First-principles data

| Formula | Symmetry | Theory | Remark | K/G | Longitudinal sound velocity v<sub>L</sub> [km/s] | S-wave velocity V<sub>S</sub> [km/s] | Average elastic wave velocity v<sub>m</sub> [km/s] | Debye temperature θ<sub>D</sub> [K] | Minimum lattice contribution to the thermal conductivity [W/m·K] |
|---|---|---|---|---|---|---|---|---|---|
| Ba<sub>2</sub>SrCa | F-43m, #216 | r²SCAN | metallic, and in good metals electrons carry most of the heat | 1.65 | 2.60 | 1.50 | 1.67 | 130 | 0.21 |
| LaTa<sub>2</sub>O<sub>6</sub> | C2/m, #12 | r²SCAN | metallic, and in good metals electrons carry most of the heat | 2.18 | 5.41 | 2.89 | 3.23 | 397 | 1.1 |
| TaS<sub>5</sub> | P2<sub>1</sub>/m, #11 | r²SCAN+rVV10 | metallic, and in good metals electrons carry most of the heat | 1.86 | 3.61 | 2.02 | 2.25 | 241 | 0.55 |
| Zr2InSb3 | P-4m2 | r²SCAN | metallic, and in good metals electrons carry most of the heat | 1.74 | 4.61 | 2.63 | 2.92 | 302 | 0.66 |
| Ca<sub>3</sub>Ga<sub>2</sub>Si<sub>2</sub> | Immm, #71 | r²SCAN | metallic, and in good metals electrons carry most of the heat | 1.32 | 5.91 | 3.63 | 4.00 | 416 | 0.89 |
| LiTl3Mo2O8 | P63mc | r²SCAN | - | 3.86 | 2.76 | 1.21 | 1.37 | 156 | 0.43 |
| Tl<sub>3</sub>OCl | P6<sub>3</sub>/mmc, #194 | r²SCAN+rVV10 | - | 3.87 | 2.19 | 0.96 | 1.08 | 110 | 0.26 |
| Pd4Au5Ga | C2/m | r²SCAN | metallic, and in good metals electrons carry most of the heat | 4.05 | 3.74 | 1.61 | 1.82 | 214 | 0.61 |
| KMoSbO<sub>5</sub> | P2<sub>1</sub>/c, #14 | r²SCAN | - | 1.73 | 3.54 | 2.03 | 2.25 | 257 | 0.62 |
| LaPt<sub>2</sub>Zn | R-3m, #166 | r²SCAN | metallic, and in good metals electrons carry most of the heat | 2.85 | 3.65 | 1.78 | 2.00 | 217 | 0.53 |
| ScNbGe | I4/mmm | r²SCAN | metallic, and in good metals electrons carry most of the heat | 3.05 | 5.25 | 2.51 | 2.82 | 316 | 0.81 |
| gamma-glycine (aminoethanoic acid) | - | r²SCAN+rVV10 | - | 2.14 | 5.59 | 3.00 | 3.35 | 510 | 1.7 |
| Sc<sub>4</sub>FeBi | C2/c, #15 | r²SCAN | metallic, and in good metals electrons carry most of the heat | 2.98 | 3.96 | 1.91 | 2.14 | 225 | 0.54 |
| LiSmEu2O4 | Pnma | r²SCAN | - | 1.64 | 4.90 | 2.84 | 3.15 | 387 | 1.0 |
| YFe | R-3m, #166 | r²SCAN+rVV10 | metallic, and in good metals electrons carry most of the heat | 1.61 | 3.53 | 2.06 | 2.28 | 239 | 0.53 |
| TiTa6Rh | Amm2 | r²SCAN | metallic, and in good metals electrons carry most of the heat | 2.78 | 4.48 | 2.21 | 2.48 | 286 | 0.74 |
| YHfAg<sub>4</sub> | P4/mmm, #123 | r²SCAN | metallic, and in good metals electrons carry most of the heat | 2.84 | 3.95 | 1.93 | 2.17 | 239 | 0.60 |
| CsInBr<sub>3</sub> | P-1, #2 | r²SCAN+rVV10 | - | 2.48 | 2.02 | 1.03 | 1.16 | 100 | 0.19 |
| Ba<sub>3</sub>GaS<sub>4</sub>Cl | Pnma, #62 | r²SCAN+rVV10 | - | 2.05 | 4.16 | 2.26 | 2.52 | 249 | 0.53 |
| C<sub>11</sub>H<sub>12</sub>N<sub>4</sub>O<sub>3</sub>S | P-1, #2 | r²SCAN+rVV10 | - | 3.17 | 3.93 | 1.85 | 2.09 | 294 | 0.95 |
| C<sub>10</sub>H<sub>6</sub>Cl<sub>6</sub>HgN<sub>2</sub> | P-4b2, #117 | r²SCAN+rVV10 | - | 4.03 | 2.71 | 1.17 | 1.32 | 160 | 0.47 |
| SrRu2Al2B | P4/mmm | r²SCAN | metallic, and in good metals electrons carry most of the heat | 1.35 | 6.28 | 3.84 | 4.24 | 490 | 1.2 |
| Mg3PdZn8 | R3m | r²SCAN | metallic, and in good metals electrons carry most of the heat | 1.73 | 4.97 | 2.84 | 3.15 | 378 | 0.96 |
| layered LiFe(SO<sub>4</sub>)(OH) | - | r²SCAN+U | - | 1.78 | 5.57 | 3.15 | 3.51 | 481 | 1.4 |